Calculated properties

r2SCAN+rVV10 gives Rb₃TaS₄ in Pnma a density ρ of 3.72 g cm⁻³, a decomposition energy (negative if stable) of -209 meV atom⁻¹ and an E_coh of 4.37 eV atom⁻¹.
optB86b-vdW predicts that matlockite-type bismuth oxyiodide has a density ρ of 7.89 g cm⁻³ and a decomposition energy (negative if stable) of -57 meV atom⁻¹. In experiments on it, the density is 7.92 g/cm³ (tetragonal, 298 K).
r2SCAN+rVV10 predicts that Rb₂AgInCl₆ double perovskite has a density ρ of 3.65 g cm⁻³, a decomposition energy (negative if stable) of 1 meV atom⁻¹ and an E_coh of 3.23 eV atom⁻¹.
DFT (r2SCAN) gives NaCrH₄ in P2₁ a density ρ of 2.23 g cm⁻³ and an E_coh of 2.40 eV atom⁻¹.
DFT (r2SCAN) gives LaOs₂Be₂C in P4/mmm a density ρ of 10.35 g cm⁻³, an E_coh of 6.10 eV atom⁻¹ and an electronic density of states at the Fermi level N(E_F) of 0.42 per eV per atom.
DFT (r2SCAN) gives W₂ReOs₄BeB₂ in P2/m a density ρ of 18.45 g cm⁻³, a decomposition energy (negative if stable) of 64 meV atom⁻¹, an E_coh of 7.39 eV atom⁻¹ and an electronic density of states at the Fermi level N(E_F) of 0.45 per eV per atom.
DFT (r2SCAN) predicts that Na3VO4 in I-42m has a density ρ of 2.79 g cm⁻³, a decomposition energy (negative if stable) of 51 meV atom⁻¹ and an E_coh of 4.70 eV atom⁻¹. Measurements on Na3VO4 (cubic) find a density of 2.722 g/cm³.
DFT (r2SCAN) gives BiAlO₃ in R3m a density ρ of 8.40 g cm⁻³ and an E_coh of 5.14 eV atom⁻¹. Experiment gives BiAlO3 (perovskite, R3c) a density of 8.201 g/cm³ (from unit-cell volume).
DFT (r2SCAN) gives Na₃Au in P6₃/mcm a density ρ of 3.53 g cm⁻³, a decomposition energy (negative if stable) of 78 meV atom⁻¹, an E_coh of 1.80 eV atom⁻¹ and an electronic density of states at the Fermi level N(E_F) of 0.39 per eV per atom.
r2SCAN+rVV10 gives iron(II) iodide (FeI₂) in P4₂/nmc a density ρ of 4.76 g cm⁻³, a decomposition energy (negative if stable) of 61 meV atom⁻¹ and an E_coh of 2.90 eV atom⁻¹. Experiment gives FeI2 (P-3m1) a density of 5.3 g/cm³ and a cohesive energy of 2.47 eV per atom (heats of formation).
DFT (PBE) gives potassium iodide (KI) in P6₃/mmc a density ρ of 2.97 g cm⁻³, a decomposition energy (negative if stable) of 19 meV atom⁻¹ and an E_coh of 2.57 eV atom⁻¹. Experiment gives KI (B1, Fm-3m) a density of 3.13 g/cm³. Experiment gives KI (Fm-3m) a cohesive energy of 527 kJ/mol (heats of formation).
DFT (r2SCAN) gives ScWCo₂B₂ in Pmn2₁ a density ρ of 9.50 g cm⁻³, a decomposition energy (negative if stable) of 133 meV atom⁻¹, an E_coh of 5.98 eV atom⁻¹ and an electronic density of states at the Fermi level N(E_F) of 0.56 per eV per atom.
DFT (r2SCAN) gives AgCu3ZrTe4 in P-43m a density ρ of 6.16 g cm⁻³, a decomposition energy (negative if stable) of 72 meV atom⁻¹ and an E_coh of 3.62 eV atom⁻¹.
DFT (PBEsol) gives ScGaAlN₃ in P3m1 a density ρ of 5.282 g cm⁻³, an average distance from each atom to its closest neighbor of 2.104 Å, a lattice parameter a of 3.020 Å, a c-axis length of 7.312 Å and a mean bond length between the Ga site and its 6 nearest neighbours of 2.125 Å.
r2SCAN+D4 predicts that Hg₆S₃F₂ in Fmm2 has a density ρ of 8.79 g cm⁻³ and a decomposition energy (negative if stable) of 49 meV atom⁻¹.
DFT (r2SCAN) predicts that La₂PtAs in I4₁/amd has a density ρ of 7.94 g cm⁻³, a decomposition energy (negative if stable) of 136 meV atom⁻¹, an E_coh of 5.52 eV atom⁻¹ and an electronic density of states at the Fermi level N(E_F) of 0.75 per eV per atom.
DFT (r2SCAN) predicts that Ge(SeO₃)₂ in Pa3̄ has a density ρ of 4.57 g cm⁻³, a decomposition energy (negative if stable) of 5 meV atom⁻¹ and an E_coh of 4.00 eV atom⁻¹. In the lab, it shows a density of 4.64 g/cm³ (β, cubic, single crystal, X-ray density from lattice parameters).
r2SCAN+rVV10 predicts that TlCuHfS₃ in Cmcm has a density ρ of 7.18 g cm⁻³, a decomposition energy (negative if stable) of -74 meV atom⁻¹ and an E_coh of 4.90 eV atom⁻¹.
DFT (r2SCAN) predicts that PbFCl-type lanthanum fluorosulfide has a density ρ of 5.51 g cm⁻³, a decomposition energy (negative if stable) of -43 meV atom⁻¹ and an E_coh of 6.05 eV atom⁻¹. In experiments on it, the density is 5.54 g/cm³ (tetragonal PbFCl type, 298 K, directly measured, not X-ray).
DFT (r2SCAN) gives MgOs in P4/mmm a density ρ of 11.51 g cm⁻³, an E_coh of 4.55 eV atom⁻¹ and an electronic density of states at the Fermi level N(E_F) of 0.737 per eV per atom.
r2SCAN+U predicts that Ca₄NiO₅ in R3̄m has a density ρ of 3.91 g cm⁻³.
DFT (r2SCAN) gives RbLuF4 in Pmma a density ρ of 5.23 g cm⁻³ and an E_coh of 5.36 eV atom⁻¹.
DFT (r2SCAN) predicts that Ta₃C₂N in P6₃/mmc has a density ρ of 14.51 g cm⁻³, a decomposition energy (negative if stable) of 107 meV atom⁻¹, an E_coh of 8.12 eV atom⁻¹ and an electronic density of states at the Fermi level N(E_F) of 0.36 per eV per atom.
r2SCAN+U gives Sr4MnO5 in R-3m a density ρ of 5.11 g cm⁻³.
r2SCAN+rVV10 predicts that VReO₆ in Pc has a density ρ of 5.66 g cm⁻³, a decomposition energy (negative if stable) of 43 meV atom⁻¹ and an E_coh of 5.73 eV atom⁻¹.
r2SCAN+rVV10 gives KMn₂Se₃ in C2/m a density ρ of 3.77 g cm⁻³, a decomposition energy (negative if stable) of 95 meV atom⁻¹ and an E_coh of 3.62 eV atom⁻¹.
DFT (r2SCAN) predicts that Ca(HF)(AsF6)2 in P21/c has a density ρ of 3.15 g cm⁻³, a decomposition energy (negative if stable) of 1 meV atom⁻¹ and an E_coh of 3.86 eV atom⁻¹.
r2SCAN+U gives FeVO₃F in Cc a density ρ of 4.62 g cm⁻³ and a decomposition energy (negative if stable) of 18 meV atom⁻¹. Experimentally, FeVO3F (rutile, P42/mnm) has a density of 4.65 g/cm³ (X-ray density, X-ray cell).
rev-vdW-DF2 predicts that thallium(I) hydroxide (TlOH) in P3̄m1 has a density ρ of 6.83 g cm⁻³ and a decomposition energy (negative if stable) of 39 meV atom⁻¹. Measurements on TlOH (phase not stated) find a density of 7.44 g/cm³ (298 K).
DFT (PBE) predicts that Li₂InGa in F4̄3m has a density ρ of 4.59 g cm⁻³, a decomposition energy (negative if stable) of 26 meV atom⁻¹, an E_coh of 2.32 eV atom⁻¹ and an electronic density of states at the Fermi level N(E_F) of 0.17 per eV per atom.
DFT (r2SCAN) gives BaSrSiO₄ in P3m1 a density ρ of 4.81 g cm⁻³ and an E_coh of 6.06 eV atom⁻¹.
r2SCAN+rVV10 predicts that Sc₂OCl in P3m1 has a density ρ of 3.60 g cm⁻³ and an E_coh of 5.57 eV atom⁻¹.